We ran r2SCAN+D3(BJ)-ATM on Mg2GeO4 in Fddd and found that its unit cell volume (56 atoms) is 616.4 Å³.

When Mn3WV8 in P-4m2 is calculated with PBEsol, the volume of the conventional unit cell (12 atoms) is 156.4 Å³.